Q: What does HSE06 give for a Hf atom occupying a Mo lattice site in 2H-molybdenum ditelluride [P63/mmc, No. 194] (on 1 of 8 sublattice sites) (remark: doubtful)?
A: The calculated gap between filled and empty levels is 0.117 eV.

Task: estimate the HSE06 result for a neutral As vacancy (site 3 of 3) in Ga3As2Sb [P-4m2, No. 115] (supercell of 24 atoms).
Answer: calculated gap between filled and empty levels 0.000 eV

Q: What does TASK give for a Sb atom occupying a Bi lattice site (6-fold site) in pilsenite (Bi4Te3) (with 25% antimony) (remark: doubtful: the k-points may have missed a band edge, or a crossing of bands)?
A: The calculated gap between filled and empty levels is 0.060 eV.

Q: What does r2SCAN+D3(BJ) give for a Cl atom occupying a S lattice site in SnHgCu2S2Se2 [C2, No. 5] (on 1 of 8 sublattice sites)?
A: The calculated gap between filled and empty levels is 0.000 eV.

Task: estimate the PBEsol result for Zn substituting for In in In2GaP2Sb [I-4m2] (1 in 10).
Answer: calculated gap between filled and empty levels 0.000 eV

Task: estimate the HSE06 result for an In atom occupying a Ru lattice site in TiSi2-type Al2Ru (on 1 of 8 sublattice sites).
Answer: calculated gap between filled and empty levels 0.000 eV

Task: estimate the OFR2 result for a neutral In vacancy (site 2 of 5) in ordered InAs0.2Sb0.8 [Cm, No. 8] (supercell of 30 atoms).
Answer: calculated gap between filled and empty levels 0.000 eV

Task: estimate the HSE06 result for an Y atom occupying a Zr lattice site in Pd4TiZrHfAs4 [Pm, No. 6] (on 1 of 4 sublattice sites).
Answer: calculated gap between filled and empty levels 0.000 eV

Task: estimate the LDA result for a Te atom occupying a P lattice site in Ga3InPAs3 [P3m1, No. 156] (on 1 of 4 sublattice sites).
Answer: calculated gap between filled and empty levels 0.000 eV

Q: What does HSE06 give for a Sn atom occupying an In lattice site (site 3 of 5) in ordered InP0.4Sb0.6 [Cm, No. 8] (on 1 of 15 sublattice sites)?
A: The calculated gap between filled and empty levels is 0.000 eV.

Q: What does HSE06 give for RuAgKCl6 [P312, No. 149]?
A: The calculated gap between filled and empty levels is 1.449 eV and the largest spin moment on one atom is 1.515 μB.

Q: What does HISS give for a Fe atom occupying a Si lattice site in quartz (silica) [P3221, No. 154] (on 1 of 9 sublattice sites)?
A: The calculated gap between filled and empty levels is 2.806 eV, the net spin moment of the cell is 4 μB and the largest spin moment on one atom is 3.309 μB.

Task: estimate the WC result for a neutral Pb-on-Te antisite defect (site 2 of 4) in Sn3Pb3Se2Te4 [Cm, No. 8] (supercell of 36 atoms).
Answer: calculated gap between filled and empty levels 0.000 eV

Q: What does PBEsol give for a Zn atom occupying a Pd lattice site in PdTiSi [Pnma, No. 62] (with 25% zinc)?
A: The calculated gap between filled and empty levels is 0.000 eV.

Q: What does B3LYP give for a neutral As-on-Zn antisite defect in ZnFrAs [P63/mmc, No. 194] (supercell of 24 atoms) (remark: doubtful: the moment doesn't fit the electron count, so bands are partly filled on this k-mesh)?
A: The calculated gap between filled and empty levels is 0.000 eV, the net spin moment of the cell is 0.502 μB and the largest spin moment on one atom is 0.062 μB.

Q: What does TPSSh give for a neutral native F interstitial in Ge3PO4F3 [P1, No. 1] (supercell of 33 atoms)?
A: The calculated gap between filled and empty levels is 1.853 eV, the net spin moment of the cell is 1 μB and the largest spin moment on one atom is 0.395 μB.

Q: What does HSE06 give for a Mo atom occupying a Nb lattice site in GaNbF6 [P312, No. 149] (on 1 of 6 sublattice sites)?
A: The calculated gap between filled and empty levels is 1.257 eV, the net spin moment of the cell is 1 μB and the largest spin moment on one atom is 0.869 μB.

Task: estimate the WC result for a Bi atom occupying a Ge lattice site in chalcopyrite cadmium germanium arsenide (on 1 of 10 sublattice sites).
Answer: calculated gap between filled and empty levels 0.000 eV

Task: estimate the HSE06 result for Dy substituting for Y in YVO4 [I41/amd] (1 in 6).
Answer: calculated gap between filled and empty levels 4.306 eV, net spin moment of the cell 5 μB and largest spin moment on one atom 4.944 μB

Task: estimate the optPBE-vdW result for AlGa4In2Sb7 [Imm2, No. 44].
Answer: calculated gap between filled and empty levels 0.000 eV

Task: estimate the PBE0 result for an Au atom occupying a Cu lattice site in copper(II) tantalate (CuTa2O6) [Imm2, No. 44] (on 1 of 4 sublattice sites) (remark: doubtful: the k-mesh, or the interpolation on it, may be too coarse).
Answer: calculated gap between filled and empty levels 0.418 eV

Q: What does TM give for In3AlAs2Sb2 [P1] (remark: doubtful: the k-points may have missed a band edge, or a crossing of bands)?
A: The calculated gap between filled and empty levels is 0.157 eV.

Q: What does HSE06 give for neutral H in an interstitial position in RhCuF6 [R-3, No. 148] (supercell of 32 atoms)?
A: The calculated gap between filled and empty levels is 0.000 eV, the net spin moment of the cell is 7 μB and the largest spin moment on one atom is 1.096 μB.

Task: estimate the PBEsol result for a freestanding sheet of Pt2Sn2TiSe10.
Answer: calculated gap between filled and empty levels 0.144 eV

Q: What does PBEsol give for a neutral Se-on-S antisite (next to 6 Cd) in Cd2SnS2Se [P3m1] (24-atom cell)?
A: The calculated gap between filled and empty levels is 0.000 eV.

Task: estimate the PBEsol0 result for Si substituting for O (site 3 of 3) in Ba5Ta4O15 [P-3m1] (1 in 15).
Answer: calculated gap between filled and empty levels 0.000 eV

Q: What does HSE06 give for a Bi atom occupying a Mg lattice site (6-fold site) in tetragonal magnesium orthotitanate (on 1 of 8 sublattice sites)?
A: The calculated gap between filled and empty levels is 1.687 eV, the net spin moment of the cell is 1 μB and the largest spin moment on one atom is 0.824 μB.

Q: What does GAM give for a neutral Sn-on-S antisite defect (next to 1 Pt and 2 Sn) in PtSn3S8 [R-3m, No. 166] (supercell of 24 atoms)?
A: The calculated gap between filled and empty levels is 0.084 eV.

Q: What does HSE06 give for a Bi atom occupying a Ge lattice site (site 3 of 6) in Sn2SiGe3 [P1, No. 1] (on 1 of 12 sublattice sites)?
A: The calculated gap between filled and empty levels is 0.000 eV.

Task: estimate the AM05 result for a neutral native Cd interstitial in ordered CdSe0.2Te0.8 [I-4m2, No. 119] (supercell of 30 atoms).
Answer: calculated gap between filled and empty levels 0.000 eV

Q: What does DD-r2SCANH give for Na substituting for In in InVO4 [Cmcm] (1 in 6)?
A: The calculated gap between filled and empty levels is 3.295 eV, the net spin moment of the cell is 2 μB and the largest spin moment on one atom is 0.588 μB.

Task: estimate the PBEsol result for a Cd atom occupying a Hg lattice site in SnHgAg2SSe3 [Cm, No. 8] (on 1 of 4 sublattice sites).
Answer: calculated gap between filled and empty levels 0.000 eV